Within r2SCAN, As2 O6 Sr1 (space group P-31m) (at T = 300 K) is found to have a third- to second-order force ratio F_3/F_2 in percent at classical thermal displacements of 11, a percentage of the inverse lifetime of heat-carrying phonons due to four-phonon collisions of 5 and a coherences' conductivity κ_C as a percentage of total lattice thermal conductivity of 2.

Within r2SCAN+rVV10, a film of Pnma YCuS2 (100) on P-3m1 hafnium diselenide (0001) is found to have a work of separation W_sep of 0.259 J m-2, a shortest nearest-neighbour distance across the interface of 3.35 angstrom and an interface dipole Δ of 0.245 eV.

Within r2SCAN, intermetallic Sr2MgSn (space group Fm-3m) is found to have a wavelength of the reflectance dip of 690 nm and a reflectance at the dip minimum of 50 %.

Within r2SCAN, double perovskite NaNd2IrO6(001) (terminated by NdO over NdO and, on the other side, terminated by 2 O over NaIr) is found to have a mean surface excess energy per unit area of 1.41 J m-2 and a half the trace of the mean surface stress tensor (tensile positive) of 0.2 N/m.

Within r2SCAN+U, V2O2(AsO4) (space group P212121) is found to have a computed energy gap of 0.9 eV.

BaPtBiSb (space group Cmcm) was studied in r2SCAN+rVV10, where its CIELAB lightness L* equals 73, its CIE a* equals 2, its yellowness (b*) equals 5 and its CIELAB chroma equals 5.

intermetallic Zr2VNi9 (space group P4/mmm) was studied in r2SCAN, where its PDOS(E_F) of zirconium 4d orbitals per eV per atom of Zr equals 0.092, its PDOS(E_F) of vanadium 3d orbitals per eV per atom of V equals 1.77 and its PDOS(E_F) of nickel 3d orbitals per eV per atom of Ni equals 0.19.

Ba2GdRuO6 (space group Fm-3m) was studied in HSE06, where its computed minimum vertical gap between the valence and conduction bands equals 2.32 eV.

RbCoPuCl6 (space group P312) was studied in r2SCAN+U, where its μ_0M equals 0.081 T.

K3La3US8 (potassium lanthanum uranium sulfide) (space group R-3m) was studied in r2SCAN+rVV10, where its U local moment equals 1.89 μB.

Dy1 Sb1 Te3 (space group R3m) was studied in HSE06+D3, where its ΔH_f equals -0.9 eV/atom.

Within PBEsol, Cd1 N2 Si1 (space group I-42d) is found to have a mean atomic volume of 12 Å³/atom.